Simulation summary

According to r²SCAN+rVV10, RePCl$_{9}$ [P-1] has a Pugh's ductility index (B/G) of 1.85, a P-wave velocity V$_{P}$ of 2.78 km/s, a sound velocity v$_{T}$ (shear mode) of 1.56 km/s, an average sound velocity of 1.74 km/s, a Debye temperature θ$_{D}$ of 177 K and a minimum lattice thermal conductivity of 0.39 W/(m K).
According to r²SCAN, the (10-17) facet of Zr$_{3}$Al$_{4}$C$_{6}$ [R-3m] (Al-terminated, with C and C beneath) has a direction-averaged surface stress (tensile positive) of 1.1 N/m.